Calculated properties

We ran r2SCAN+U on Br2CrFGa (space group P4/mmm, No. 123) and found that its magnetic moment is 0.00 μB/formula unit.

When Sr2MnReO6 (space group Fm-3m) is calculated with vdW-DF-C09 (remark: doubtful), the magnetic moment is 1.58 μB/formula unit.

We ran r2SCAN on Sr11Ru4O24 (space group I41/a) and found that its magnetic moment is 0.00 μB/formula unit.

We ran r2SCAN+U on AlO4V (space group P-1, No. 2) and found that its magnetic moment is 0.00 μB/formula unit.